Simulation summary

Compound, Symmetry, Method, Remark, Result
IrWO4, No. 65, CHGNet 0.3.0 (machine-learned potential), doubtful: it relaxed to a cell whose proportions differ from the given one's by over 8%, unit cell volume (12 atoms) 138.7 Å³
MnNb3Se8, R3m, r²SCAN+rVV10, -, volume of the conventional unit cell (hexagonal axes) 785.9 Å³; number of atoms in the cell 36
bcc Fe, -, LAK, doubtful, unit cell volume 25.20 Å³; number of atoms in the cell 2
β-Sc, -, PBE, -, volume of the conventional unit cell 49.71 Å³; number of atoms in the cell 2
Zn3BN3, Pnma, r²SCAN, -, volume of the unit cell (Z = 4) 325.9 Å³
AsSe, No. 225, PBE, -, cell volume (8 atoms) 175.0 Å³
TiBaN2, No. 187, PBEsol, doubtful: it relaxed to a cell whose proportions differ from the given one's by over 8%, volume of the conventional unit cell (Z = 1) 72.06 Å³
Pd7Ta, No. 139, PBEsol, -, cell volume V (16 atoms) 236.9 Å³; volume per atom 14.80 Å³
As2SeOBr2, No. 6, r²SCAN+D3(BJ), -, unit cell volume 147.0 Å³; number of atoms in the cell 6
CaI2, Pnnm, PBEsol, -, unit cell volume 238.5 Å³; number of formula units Z 2; volume per atom 39.76 Å³
Ga2InTi3, No. 51, r²SCAN, -, cell volume V 199.8 Å³; number of formula units Z 2; volume per atom 16.65 Å³
AcCsTe2, No. 194, PBEsol, -, unit cell volume (8 atoms) 354.0 Å³; volume per atom 44.25 Å³
CoNi2Al3, P-3m1, r²SCAN, -, unit cell volume (6 atoms) 69.62 Å³
InTlP2Se6, No. 2, B3LYP, it relaxed far from the starting structure, conventional cell volume 711.6 Å³; number of atoms in the cell 20
PtGeP, No. 61, r²SCAN+rVV10, -, cell volume 397.0 Å³; number of formula units Z 8
Hg2Zn2SSe3, R3m, r²SCAN, -, unit cell volume (hexagonal axes) 602.9 Å³; number of formula units Z 3